Computed values

* Sr2CaLaNi8 in R3m, P = 12 GPa: DFT (PBEsol) mean density of states in a window of roughly ±0.4 eV centred on EF 0.652 states/eV per atom